{"formula": "cubic antiperovskite K3OI(100)/cubic CaO(100) stack", "xc": "r²SCAN+rVV10", "work of separation W_sep [J/m2]": 0.488, "shortest nearest-neighbour distance across the interface [Å]": 2.28, "interface dipole potential [eV]": -0.346}
{"formula": "zinc-blende CdTe", "sg": "F-43m", "case": "In on Cd's site next to In on Cd's site", "xc": "hybrid DFT (HSE06)", "remark": "shallow levels aren't counted", "maximum stable charge [e]": 2, "lowest stable net charge [e]": 0}
{"formula": "C7H4CdN4O3", "sg": "P2_1/c", "xc": "r²SCAN+rVV10", "inverse volume compressibility [GPa]": 23.4}
{"formula": "ordered Zn0.5Hg0.5S0.25Se0.75", "sg": "P3m1", "case": "+2.4% biaxial strain in the (0001) plane, other dimensions held", "xc": "DFT (r2SCAN)", "strain energy Es [meV per atom]": 10.76, "⟨σ∥⟩ (tension positive) [GPa]": 2.781}
{"formula": "KAg2SbS3", "sg": "P-1", "xc": "DFT (r2SCAN)", "44 component of the elastic stiffness tensor in Voigt notation [GPa]": 10.4, "55 component of the elastic stiffness tensor in Voigt notation [GPa]": 14.3, "66 component of the elastic stiffness tensor in Voigt notation [GPa]": 10.8, "14 component of the elastic stiffness tensor in Voigt notation [GPa]": 0.6, "15 component of the elastic stiffness tensor in Voigt notation [GPa]": -3.9, "16 component of the elastic stiffness tensor in Voigt notation [GPa]": -6.8}
{"formula": "P-3m1 PtSe2(0001) on P-4m2 InGaAs2(100) [zincblende (110)]", "xc": "r²SCAN+rVV10", "shortest nearest-neighbour distance across the interface [Å]": 3.07, "interface dipole potential [eV]": 0.23}
{"formula": "MnWO3F2", "sg": "Cmcm", "xc": "r²SCAN+U", "zz component of the Mn electric-field-gradient tensor in its principal axis system [×10²¹ V/m²]": -7.58, "EFG asymmetry (Mn)": 0.76, "magnitude of e²qQ/h at the Mn site [MHz]": 60.5, "highest NQR transition frequency for Mn [MHz]": 16.7, "zz component of the W electric-field-gradient tensor in its principal axis system [×10²¹ V/m²]": 15.7, "EFG asymmetry (W)": 0.78}
{"formula": "YHfPt2", "sg": "P2_1/m", "xc": "DFT (r2SCAN)", "zz component of the Y electric-field-gradient tensor in its principal axis system [×10²¹ V/m²]": -2.49, "EFG asymmetry (Y)": 0.07, "EFG asymmetry (Hf)": 0.03}
{"formula": "Ti2RhPt9", "sg": "P4/mmm", "xc": "DFT (r2SCAN)", "Ti 3d PDOS at EF (states/eV/Ti atom)": 0.48, "Rh 4d PDOS at EF (states/eV/Rh atom)": 2.23, "Pt 5d PDOS at EF (states/eV/Pt atom)": 0.77}
{"formula": "La2ScAl2", "sg": "P4/mbm", "xc": "DFT (r2SCAN)", "R(450 nm) [%]": 51, "R(550 nm) [%]": 53, "R(633 nm) [%]": 50, "R(650 nm) [%]": 50}
{"formula": "Ga7Al5", "sg": "C2/m", "xc": "DFT (r2SCAN)", "44 component of the elastic stiffness tensor in Voigt notation [GPa]": 4.3, "55 component of the elastic stiffness tensor in Voigt notation [GPa]": 4.1, "66 component of the elastic stiffness tensor in Voigt notation [GPa]": 14.8, "15 component of the elastic stiffness tensor in Voigt notation [GPa]": -3.3, "25 component of the elastic stiffness tensor in Voigt notation [GPa]": -1.0, "35 component of the elastic stiffness tensor in Voigt notation [GPa]": -4.9}
{"formula": "YHfZr2N4", "sg": "R3m", "xc": "DFT (r2SCAN)", "interband contribution to ε2 at 0.5 eV": 14, "interband contribution to ε2 at 0.75 eV": 47, "interband contribution to ε2 at 1 eV": 14, "interband contribution to ε2 at 1.25 eV": 6.5, "interband contribution to ε2 at 1.5 eV": 3.5, "interband contribution to ε2 at 2 eV": 1.2}
{"formula": "Sr3In2O6", "sg": "I4/mmm", "xc": "DFT (r2SCAN)", "mean Bader atomic volume of strontium [Å3]": 17.4, "mean Bader atomic volume of indium [Å3]": 12.9, "mean Bader atomic volume of oxygen [Å3]": 15.8}
{"formula": "ordered AgBSe1.5S0.5", "sg": "C2", "case": "(001) surface, outermost layer Se, subsurface B, from the bulk band edges", "xc": "hybrid DFT (HSE06)", "conduction band minimum below the vacuum level [eV]": 3.49}
{"formula": "Ba2SiO2S2", "sg": "P21/m", "xc": "DFT (r2SCAN)", "44 component of the elastic stiffness tensor in Voigt notation [GPa]": 18.6, "55 component of the elastic stiffness tensor in Voigt notation [GPa]": 23.8, "66 component of the elastic stiffness tensor in Voigt notation [GPa]": 22.3, "15 component of the elastic stiffness tensor in Voigt notation [GPa]": -5.0, "25 component of the elastic stiffness tensor in Voigt notation [GPa]": 3.1, "35 component of the elastic stiffness tensor in Voigt notation [GPa]": 6.4}
{"formula": "TaVCo2Sb2", "sg": "P-4m2", "xc": "DFT (r2SCAN)", "D_calc [g/cc]": 9.626, "mean nearest-neighbour (NN) spacing [Å]": 2.538, "a [Å]": 4.165, "c-axis lattice parameter [Å]": 5.900, "⟨dNN⟩ (Ta site, 4-fold coordination) [Å]": 2.510}
{"formula": "Cu2MgSiSe3S", "sg": "Cm", "xc": "DFT (r2SCAN)", "bulk modulus [GPa]": 70}
{"formula": "Ba2LaTaO6", "sg": "C2/m", "case": "Zr on La's site, in the growth that favours it most", "xc": "r²SCAN with HSE06 band edges", "remark": "further charges may be stable", "formation energy ΔEf with the Fermi level at the center of the bandgap [eV]": -1.37}
{"formula": "chalcopyrite CuGaSe2", "xc": "DFT (PBEsol)", "bulk modulus [GPa]": 71, "lab value": "bulk modulus 71 GPa (chalcopyrite)"}
{"formula": "Na2Fe3(PO4)3", "sg": "C2/c", "xc": "r²SCAN+U", "electron DOS effective mass [m0]": 13, "Nc at 300 K [per cm³]": 1.2e+21, "energy of the next same-spin conduction band above the lowest conduction band [eV]": 0.01, "hole eff. mass [m0]": 15, "density of states effective mass of holes [m0]": 11, "VB effective density of states at 300 K [per cm³]": 8.9e+20}
{"formula": "ordered CsHg0.5Cd0.5Cl3", "sg": "Fm-3m", "xc": "hybrid DFT (HSE06)", "computed direct band gap [eV]": 1.74, "computed band gap including spin-orbit coupling [eV]": 1.71, "computed minimum direct band gap with spin-orbit coupling [eV]": 1.71}
{"formula": "ordered Ga0.5Al0.5Sb", "sg": "R3m", "case": "Sb_Al", "xc": "r²SCAN+rVV10 with HSE06 band edges", "luminescence band width at 300 K for capture of an electron by the defect with charge +2 [eV]": 0.19}
{"formula": "BaCaMnTe3", "sg": "Cmcm", "case": "(100) surface, outermost layer BaCaMnTe3, subsurface BaCaMnTe3", "xc": "r²SCAN+rVV10", "m_loc of the uppermost Mn sites [μB]": 4.30}
{"formula": "BaTi2N3", "sg": "Immm", "xc": "DFT (PBEsol)", "longitudinal wave velocity of the polycrystalline aggregate [km s⁻¹]": 7.088, "isotropic aggregate VS [km s⁻¹]": 3.902, "Debye temperature from elastic constants [K]": 550.2}